r2SCAN predicts that barium calcium selenide (Ba4CaSe5) [R-3m, #166] (with the lattice vectors of Ba4CaTe5) has a calculated smallest direct gap of 2.798 eV.
r2SCAN predicts that the Co-Al compound Co5Al7 [Amm2, #38] ([100]–[010] shear strain: +1.5%) has a net moment of 0.3 μB per atom.
r2SCAN with HSE06 band edges gives O vacancy in Y3ScO6 [Ia-3] an emission width at 300 K (hole capture at charge +1) of 0.59 eV.
HSE06 predicts that rubidium cerium uranium oxide (Rb2CeUO6) [Fm-3m, #225] has a calculated band gap of 3.6 eV.
r2SCAN+U predicts that double perovskite Lu2NiMnO6 (absolute temperature 300 K) has a lattice thermal conductivity (a) of 6.5 W/(m K), a lattice thermal conductivity (b) of 6.8 W/(m K) and a lattice thermal conductivity (c) of 6.0 W/(m K).
r2SCAN gives hafnium zirconium nitride (HfZr2N4) [Pnma, #62] a calculated Kane energy of the transition across the least direct gap of 0.00 eV.
LDA predicts that Zn3AsClI2 [Pm] has a hole mass (harmonic mean over directions) of 0.280 m_e.
HSE06 predicts that MgCd3SeTe3 [P3m1, #156] (ε_[11-20] = +1.5%, uniaxial) has a lowest optical phonon at the zone centre (negative if imaginary) of 25.94 cm⁻¹.
HISS predicts that the Al-Zn compound AlZn3 [R-3m, #166] (remark: doubtful: the k-mesh, or the interpolation on it, may be too coarse) has a lowest optical phonon at the zone centre (negative if imaginary) of 88.46 cm⁻¹.
r2SCAN gives scandium copper selenide (Sc6CuSe2) [P-62m, #189] (remark: metallic, and in good metals electrons carry most of the heat) a bulk over shear modulus of 1.68, a longitudinal sound speed of 5.61 km/s, a transverse sound speed of 3.23 km/s, a mean sound speed of 3.59 km/s, a Debye temperature of 394 K and a minimum lattice thermal conductivity of 0.92 W/(m K).
r2SCAN gives the Ca-Mg-Au compound CaMgAu [P-62m, #189] a mean Bader basin volume (Ca) of 14.8 Å³, a mean Bader basin volume (Mg) of 9.6 Å³ and a mean Bader basin volume (Au) of 46.3 Å³.
r2SCAN predicts that CeAg2In [Fm-3m] has a mean Bader basin volume (Ce) of 20.9 Å³, a mean Bader basin volume (Ag) of 22.9 Å³ and a mean Bader basin volume (In) of 24.1 Å³.